Simulation summary

monoclinic BiSn4PTe4 (space group #8), temperature: 300 by self-consistent phonons (a learned potential corrected by r2SCAN, on DFT's structure as the potential relaxed it when warm) → lowest static frequency in the superlattice at 300 K by SCPH in a potential corrected to r2SCAN 20 cm⁻¹, static frequency of the softest mode that doubles the cell at 300 K by SCPH in a potential corrected to r2SCAN 20 cm⁻¹, static frequency of the lowest optical mode at Γ at 300 K by SCPH in a potential corrected to r2SCAN 33 cm⁻¹, static frequency of the lowest optical mode at Γ, if it's polar, at 300 K by SCPH in a potential corrected to r2SCAN 33 cm⁻¹, anharmonicity σ at 300 K by SCPH in a potential corrected to r2SCAN 0.34, volume at 300 K by SCPH in a potential corrected to r2SCAN 31.55 Å³ per atom